DFT results

r²SCAN+rVV10 gives Ru3AlSb4 (Pm) a total spin moment per formula unit of 0.00 μB.
r²SCAN predicts that V4Fe3Ru2 (P-3m1) has a net magnetic moment of 5.56 μB per formula unit.
r²SCAN predicts that HgCd4O5 (I4/m, no. 87) has a net magnetic moment of 0.00 μB/formula unit.
r²SCAN+rVV10 predicts that CaY2O2 (I4/mmm, no. 139) has a net magnetic moment of 0.00 μB/formula unit.
r²SCAN gives Ba2Cu2CoO2S2 (I4/mmm, no. 139) a total spin moment of 0.00 μB per formula unit.
PBE0 gives KBiF6 (I4/m) a total magnetic moment per formula unit of 0.00 μB.
OFR2 gives CeRh3 (Pm-3m, no. 221) a magnetic moment per formula unit of 0.00 μB.
r²SCAN+rVV10 predicts that Tl2SnTeSe4 (I4/mcm, no. 140) has a total spin moment of 0.00 μB per formula unit.
PBE+U predicts that VSe (Cmcm, no. 63) has a total spin moment of 0.00 μB/formula unit.
r²SCAN+rVV10 predicts that AsO2 (Pnma, no. 62) has a magnetic moment of 0.00 μB per formula unit.
GGA-PBEsol predicts that WCoPt2 (I4/mmm, no. 139) (remark: other calculations of this phase find no net moment) has a net magnetic moment of 0.55 μB/formula unit.
r²SCAN predicts that Ni4PdPt (P4/mmm) has a magnetic moment of 3.97 μB/formula unit.
GGA-PBEsol gives CuPdTe (P4/nmm, no. 129) a total magnetic moment per formula unit of 0.00 μB.
r²SCAN predicts that Sc2NiAgC (P4/mmm, no. 123) has a net magnetic moment per formula unit of 0.00 μB.
r²SCAN+rVV10 gives NaIr2As2 (I4/mmm, no. 139) a net moment of 0.00 μB/formula unit.
r²SCAN gives NaCa2 (P4/nmm, no. 129) a net moment of 0.00 μB per formula unit.
r²SCAN gives CaAu4Cd2 (I4/mmm) a total magnetic moment per formula unit of 0.00 μB.
HSE06+D3 predicts that Ba(PF6)2 (P-4m2, no. 115) has a total magnetic moment per formula unit of 0.00 μB.
r²SCAN predicts that LaPb2 (I41/amd, no. 141) has a magnetic moment of 0.00 μB per formula unit.
r²SCAN gives Cu3Ti-type Cu3Sn a net magnetic moment of 0.00 μB/formula unit.
GGA-PBEsol predicts that Sr2FeAuO6 (R-3, no. 148) (remark: not the ground state) has a magnetic moment of 3.63 μB per formula unit.
r²SCAN+rVV10 predicts that FeCoNi2 (R3m) (remark: another spin order may be lower) has a net moment of 6.27 μB/formula unit.
DFT-LDA gives CoPdAgIn (Pmmm) (remark: doubtful: it relaxed to a cell whose proportions differ from the given one's by over 8%; another spin order may be lower) a magnetic moment of 0.84 μB/formula unit.
DFT-LDA gives L10 MnGa (P4/mmm) (remark: other calculations of this phase find no net moment) a net magnetic moment of 2.52 μB/formula unit.